{"compound": "orthorhombic Nd3TaO7", "space_group": "Cmcm, #63", "method": "DFT-r2SCAN", "remark": "4f levels left out", "convex hull distance ΔE_hull [meV/atom]": 7, "volumetric mass density [g/cm3]": 7.53, "energy of formation including the spin-orbit interaction [eV/atom]": -3.568}
{"compound": "Sr2FeMoO6", "space_group": "I4/m", "measured": "density 5714 kg/m³ (tetragonal double perovskite)", "method": "r²SCAN+U", "convex hull distance ΔE_hull [meV/atom]": 10, "volumetric mass density [g/cm3]": 5.68}